According to LDA, Pt4Pd3Au5 [#8] (remark: doubtful: it includes the strain energy of another functional's geometry) has an energy of mixing from PtPd2 and PtAu2 in the P-3m1 structure of -16.54 meV/atom.